We ran r2SCAN+rVV10 on AlCs6K3Sb4 (P63/mmc) and found that its highest phonon frequency is 305 cm-1, its highest longitudinal phonon frequency at gamma is 305 cm-1, its mean phonon frequency is 83 cm-1, its Debye temperature of the mean phonon frequency is 159 K, its widest phonon gap is 113 cm-1 and its zero point energy is 15.4 meV/atom.
When orthorhombic inverse perovskite Sr3SiO(100)/silica(100) (P41212) is calculated with r2SCAN+rVV10 with HSE06 band edges, the valence offset (film less substrate) is 5.50 eV and the conduction offset (film less substrate) is -1.37 eV.
When lithium substituting for zinc in F6TiZn (R-3) (at the chemical potential limit most favorable to the defect) is calculated with r2SCAN with HSE06 band edges (remark: further charges may be stable), the formation energy with Fermi level in mid gap is -0.27 eV.
When GaPdRhTi (F-43m) (in the unit cell of MnRhPdGa) is calculated with hybrid DFT (HSE06), the density of states within about 0.2 eV of the Fermi level is 0.552 states/eV per atom and the mean Fermi velocity is 4.475 10⁵ m/s.